Reported measurements

- Au: Sommerfeld coefficient (experimental) 0.75 mJ/(mol K²)
- UIr2Zn20 (heavy fermion, approximate low-temperature C/T, zero field): Sommerfeld coefficient (experimental) 451 mJ/(mol K²)
- Nb0.1V0.9: Sommerfeld coefficient (experimental) 9.23 mJ/(mol K²)
- Pb (from critical-field curve, assuming parabolic law): Sommerfeld coefficient (experimental) 3 mJ/(mol K²)
- Na (rough value): Sommerfeld coefficient (experimental) 1.46 mJ/(mol K²)
- Ni0.7375Al0.2625: Sommerfeld coefficient (experimental) 6.92 mJ/(mol K²)
- LaTe (Fm-3m, NaCl type, separated from specific heat at medium temperatures): Sommerfeld coefficient (experimental) 5.24 mJ/(mol K²)
- Cu (low-temperature heat capacity, calorimetric): Sommerfeld coefficient (experimental) 0.686 mJ/(mol K²)
- Sn: Sommerfeld coefficient (experimental) 1.83 mJ/(mol K²)
- PrOs4As12 (Im-3, filled skutterudite, approximate, in antiferromagnetic phase below about 1.3 K; much smaller above 10 K): Sommerfeld coefficient (experimental) 1003 mJ/(mol K²)
- CeRhIn5: Sommerfeld coefficient (experimental) 49.98 mJ/(mol K²)
- V: Sommerfeld coefficient (experimental) 8.95 mJ/(mol K²)
- Ti0.9258Mo0.0742 (bcc): Sommerfeld coefficient (experimental) 5.45 mJ/(mol K²)
- CeBe13: Sommerfeld coefficient (experimental) 130.1 mJ/(mol K²)
- HfN (Fm-3m, B1): Sommerfeld coefficient (experimental) 2.72 mJ/(mol K²)
- CeAl3: Sommerfeld coefficient (experimental) 1200 mJ/(mol K²)
- Mn: Sommerfeld coefficient (experimental) 13.8 mJ/(mol K²)
- ZrAl3 (tetragonal): Sommerfeld coefficient (experimental) 2.7 mJ/(mol K²)
- Hg (α): Sommerfeld coefficient (experimental) 1.86 mJ/(mol K²)
- TiB2 (P6/mmm): Sommerfeld coefficient (experimental) 1.401 mJ/(mol K²)
- PrV2Al20 (approximate, normal state below 0.5 K, lattice and nuclear parts subtracted): Sommerfeld coefficient (experimental) 897 mJ/(mol K²)
- UCu2Sn (P63/mmc, ZrPt2Al type, low-temperature C/T, lowest T or extrapolated to 0 K): Sommerfeld coefficient (experimental) 60 mJ/(mol K²)
- Nb0.75Zr0.25 (Im-3m, bcc): Sommerfeld coefficient (experimental) 8.9 mJ/(mol K²)
- MoB2: Sommerfeld coefficient (experimental) 3.39 mJ/(mol K²)
- CeCu2Si2 (tetragonal): Sommerfeld coefficient (experimental) 1000 mJ/(mol K²)
- V3.05Si: Sommerfeld coefficient (experimental) 39 mJ/(mol K²)
- Pt: Sommerfeld coefficient (experimental) 6.55 mJ/(mol K²)
- NbC0.98 (Fm-3m, B1 (NaCl type)): Sommerfeld coefficient (experimental) 2.83 mJ/(mol K²)
- Ru: Sommerfeld coefficient (experimental) 2.97 mJ/(mol K²)
- Np: Sommerfeld coefficient (experimental) 14.2 mJ/(mol K²)
- Fe (1 to 20 K): Sommerfeld coefficient (experimental) 5.1 mJ/(mol K²)
- Al (printed for a 27 g block, i.e. one mole): Sommerfeld coefficient (experimental) 1.35 mJ/(mol K²)